Computed values

formula & space group & functional & result \\
\hline
monoclinic In$_{3}$Ga$_{3}$Al$_{4}$P$_{6}$Sb$_{4}$ & Cm & r2SCAN meta-GGA & cell volume V 1013 Å³; number of formula units Z 2 \\
orthorhombic Fe$_{5}$PtNi$_{6}$ & Immm & SevenNet-l3i5 (machine-learned potential) & cell volume V 277.6 Å³; number of atoms in the cell 24 \\
cubic rhenium(VI) oxide & - & DFT (PBE) & cell volume V 53.60 Å³; number of formula units Z 1 \\
tetragonal LaRhN & P4/mmm & r2SCAN meta-GGA & cell volume V (3 atoms) 53.88 Å³; volume per atom 17.96 Å³ \\
orthorhombic SrY$_{3}$Ru & Pmma & r2SCAN meta-GGA & cell volume V 327.3 Å³; number of atoms in the cell 10 \\
tetragonal TaOsRh$_{2}$ & P4/mmm & HSE06 hybrid DFT & cell volume V 57.61 Å³; number of atoms in the cell 4 \\
orthorhombic CaPtAuAl$_{2}$ & Fmm2 & r²SCAN-L & cell volume V 393.1 Å³; number of formula units Z 4 \\
hexagonal columbium carbide & P6$_{3}$/mmc & DFT (PBE) & cell volume V 44.95 Å³; number of formula units Z 2; volume per atom 11.24 Å³ \\
orthorhombic ZnGe$_{3}$O$_{4}$ & Pmm2 & rVV10 & cell volume V 125.1 Å³; number of atoms in the cell 8; volume per atom 15.63 Å³ \\
LaP2RhRu & I-4m2 & DFT (PBEsol) & cell volume V (10 atoms) 172.4 Å³; volume per atom 17.24 Å³ \\
tetragonal PtPb$_{2}$ & I4/mcm & SevenNet-l3i5 (machine-learned potential) & cell volume V (12 atoms) 293.7 Å³; volume per atom 24.47 Å³ \\
tetragonal Ba$_{2}$As & I4/mmm & r²SCAN+SOC & cell volume V (Z = 4) 457.5 Å³; volume per atom 38.12 Å³ \\
ZrMn4Al8 & I4/mmm & r2SCAN meta-GGA & cell volume V 388.2 Å³; number of formula units Z 2 \\
tetragonal SrCaCo$_{4}$N$_{4}$ & I422 & r2SCAN meta-GGA & cell volume V 287.4 Å³; number of formula units Z 2 \\
rhombohedral Au$_{5}$Ga & R32 & DFT (PBEsol) & cell volume V (hexagonal axes, Z = 3) 302.9 Å³ \\
trigonal NaZr$_{2}$CO$_{2}$ & P$\bar{3}$m1 & DFT (PBEsol) & cell volume V (6 atoms) 74.34 Å³; volume per atom 12.39 Å³ \\
monoclinic Sr$_{2}$Bi$_{2}$O$_{2}$S$_{3}$ & C2/m & r2SCAN meta-GGA & cell volume V 411.7 Å³; number of atoms in the cell 18; volume per atom 22.87 Å³ \\
Ti6GaC4 & Cmcm & r2SCAN meta-GGA & cell volume V 525.8 Å³; number of atoms in the cell 44 \\
monoclinic Au$_{2}$CS$_{3}$ & P2$_{1}$/m & r²SCAN+D3(BJ) & cell volume V (12 atoms) 245.5 Å³ \\
niobium trisulphide-I & - & r2SCAN meta-GGA & cell volume V (16 atoms) 320.2 Å³; volume per atom 20.01 Å³ \\
Zn3SSe2 & I-4m2 & r2SCAN meta-GGA & cell volume V (12 atoms) 259.7 Å³; volume per atom 21.64 Å³ \\
tetragonal Li$_{4}$AgGaAl$_{2}$ & P$\bar{4}$m2 & r2SCAN meta-GGA & cell volume V 121.4 Å³; number of atoms in the cell 8 \\
tetragonal PrZn$_{2}$Ga$_{2}$ & I4/mmm & r2SCAN meta-GGA & cell volume V (Z = 2) 189.7 Å³ \\
rhombohedral BiSbSe$_{3}$ & R3m & SevenNet-l3i5+D3(BJ) (machine-learned potential) & cell volume V (hexagonal axes) 405.2 Å³; number of atoms in the cell 15 \\
monoclinic Cd$_{4}$SbB$_{3}$O$_{10}$ & Cm & MACE-MPA-0 (machine-learned potential) & cell volume V 460.6 Å³; number of atoms in the cell 36 \\
cubic Ho$_{4}$Sb$_{3}$Te & Pm$\bar{3}$m & r²SCAN+rVV10 & cell volume V (8 atoms) 229.9 Å³ \\
orthorhombic BaSn$_{2}$ & Pnma & r2SCAN meta-GGA & cell volume V (24 atoms) 894.9 Å³ \\
monoclinic CsLiHgCl$_{4}$ & P2$_{1}$/m & r²SCAN+rVV10 & cell volume V 396.5 Å³; number of formula units Z 2 \\
tetragonal Cd$_{2}$GeS$_{4}$ & I$\bar{4}$2m & HSE06 hybrid DFT & cell volume V 359.8 Å³; number of formula units Z 2; volume per atom 25.70 Å³ \\
La2TaN3O & Immm & r²SCAN+rVV10 & cell volume V 206.4 Å³; number of formula units Z 2 \\
perovskite cadmium metatitanate & Pnma & HSE06 hybrid DFT & cell volume V 218.0 Å³; number of formula units Z 4; volume per atom 10.90 Å³ \\
rhombohedral BaSrTe$_{2}$ & R3m & DFT (PBEsol) & cell volume V (hexagonal axes) 468.0 Å³; number of formula units Z 3 \\